First-principles data

Q: What does DFT-HSE06 give for Ba1 O2 P1 Pa1 (P4mm, #99)?
A: The calculated min. direct gap is 2.31 eV, the calculated band-gap energy (incl. SOC) is 1.58 eV and the calculated minimum direct band gap with spin-orbit coupling is 2.08 eV.

Task: estimate the DFT-HSE06 result for K2Ag4CdF16 (P422).
Answer: calculated min. direct gap 3.78 eV, mass density 4.11 g/cm3 and E_compound − E_competing phases 7 meV per atom

Task: estimate the r2SCAN+U result for Cl6 In1 Na2 Np1 (R3, #146).
Answer: calculated min. direct gap 2.82 eV and calculated band-gap energy (incl. SOC) 2.79 eV

Q: What does DFT-HSE06 give for Cs3Pu2Br5Cl2 (I4/mmm)?
A: The calculated min. direct gap is 0.86 eV.

Task: estimate the DFT-HSE06 result for cubic double perovskite Ba₂ZnWO₆.
Answer: calculated min. direct gap 4.64 eV, mass density 7.68 g/cm3 and E_compound − E_competing phases -4 meV per atom

Task: estimate the r2SCAN+rVV10 result for As1 Ba1 Rb1 Se4 (P2₁/m, #11).
Answer: calculated min. direct gap 1.17 eV

Task: estimate the DFT-HSE06 result for O5 Os1 Rb3 (Cmcm, #63).
Answer: calculated min. direct gap 1.42 eV

Task: estimate the DFT-HSE06 result for B1 H6 N1 (Cmc2₁, #36).
Answer: calculated min. direct gap 7.68 eV and calculated band-gap energy (incl. SOC) 7.43 eV

Task: estimate the DFT-HSE06 result for Ga1 Mg2 N4 P1 (Pmn2₁, #31).
Answer: calculated min. direct gap 4.09 eV

Task: estimate the DFT-HSE06 result for Na4 S8 Zr3 (R3̄m, #166).
Answer: calculated min. direct gap 2.06 eV and calculated band-gap energy (incl. SOC) 2.02 eV

Task: estimate the DFT-HSE06 result for Sb1 Te2 Tl1 (R3̄m, #166).
Answer: calculated min. direct gap 0.32 eV

Task: estimate the DFT-HSE06 result for Cs2RbHg2Br7 (I4/mmm).
Answer: calculated min. direct gap 1.79 eV, calculated band-gap energy (incl. SOC) 0.70 eV and calculated minimum direct band gap with spin-orbit coupling 1.61 eV

Q: What does DFT-HSE06 give for Fe1 O4 U1 (Pca2₁, #29)?
A: The calculated min. direct gap is 1.54 eV and the calculated band-gap energy (incl. SOC) is 1.32 eV.

Q: What does DFT-HSE06 give for Fr3 Sb1 (Fm3̄m, #225)?
A: The calculated min. direct gap is 1.11 eV, the calculated band-gap energy (incl. SOC) is 0.59 eV and the calculated minimum direct band gap with spin-orbit coupling is 0.88 eV.

Q: What does DFT-HSE06 give for At2 F3 Tl5 (C2/m, #12)?
A: The calculated min. direct gap is 2.54 eV, the calculated band-gap energy (incl. SOC) is 1.55 eV and the calculated minimum direct band gap with spin-orbit coupling is 2.01 eV.

Task: estimate the DFT-HSE06 result for Dy3 O7 Re1 (C222₁, #20) (remark: 4f levels left out).
Answer: calculated min. direct gap 1.86 eV

Task: estimate the DFT-HSE06 result for O6 Pd1 Sr1 U1 (P3̄1c, #163).
Answer: calculated min. direct gap 3.08 eV, calculated band-gap energy (incl. SOC) 2.87 eV and calculated minimum direct band gap with spin-orbit coupling 2.87 eV

Q: What does DFT-HSE06 give for LaP3O9 (Cc)?
A: The calculated min. direct gap is 7.53 eV and the calculated band-gap energy (incl. SOC) is 7.41 eV.

Task: estimate the DFT-HSE06 result for double perovskite Mn₂CrSbO₆.
Answer: calculated min. direct gap 3.57 eV

Q: What does DFT-HSE06 give for Fr1 La1 Nb2 O7 (P4/mmm, #123)?
A: The calculated min. direct gap is 3.35 eV, the calculated band-gap energy (incl. SOC) is 3.06 eV and the calculated minimum direct band gap with spin-orbit coupling is 3.30 eV.

Task: estimate the G0W0@r2SCAN, plus r2SCAN's shift by spin-orbit coupling result for B1 SrO (on the r2SCAN structure).
Answer: calculated min. direct gap 5.70 eV
Experimentally, it has a smallest direct gap of 5.79 eV (NaCl structure, 2 K, at X).

Q: What does DFT-HSE06 give for C₁₀H₁₁BrN₃O₃Re (P1̄, #2)?
A: The calculated min. direct gap is 4.48 eV, the calculated band-gap energy (incl. SOC) is 4.31 eV and the calculated minimum direct band gap with spin-orbit coupling is 4.39 eV.

Task: estimate the DFT-HSE06 result for Nb1 O8 V3 (Cm, #8).
Answer: calculated min. direct gap 2.28 eV

Task: estimate the DFT-HSE06 result for Ag4 O5 W1 (I4, #79).
Answer: calculated min. direct gap 2.54 eV, calculated band-gap energy (incl. SOC) 2.52 eV, mass density 7.28 g/cm3 and E_compound − E_competing phases 14 meV per atom

Task: estimate the DFT-r2SCAN result for Al1 Mg1 S7 Y3 (P6₃, #173).
Answer: calculated min. direct gap 3.26 eV

Task: estimate the DFT-HSE06 result for F7 Mn2 (C2/m, #12).
Answer: calculated min. direct gap 2.11 eV

Task: estimate the DFT-HSE06 result for C20H14O10Zn (P-1).
Answer: calculated min. direct gap 3.52 eV and calculated band-gap energy (incl. SOC) 3.50 eV

Task: estimate the DFT-HSE06 result for Ba2 Ga1 O5 Sc1 (Imma, #74).
Answer: calculated min. direct gap 4.42 eV and calculated band-gap energy (incl. SOC) 4.42 eV

Task: estimate the DFT-HSE06 result for Ra2 Se1 Te1 (R3̄m, #166).
Answer: calculated min. direct gap 2.85 eV, calculated band-gap energy (incl. SOC) 2.36 eV and calculated minimum direct band gap with spin-orbit coupling 2.55 eV

Q: What does DFT-HSE06 give for Cl4 F2 K2 Pa1 (C2/m, #12)?
A: The calculated min. direct gap is 3.34 eV.

Q: What does DFT-HSE06 give for Co(IO3)2·4H2O (P21/c)?
A: The calculated min. direct gap is 4.29 eV and the calculated band-gap energy (incl. SOC) is 4.19 eV.

Q: What does DFT-HSE06 give for B1 Ga3 N4 (Cm, #8)?
A: The calculated min. direct gap is 3.67 eV.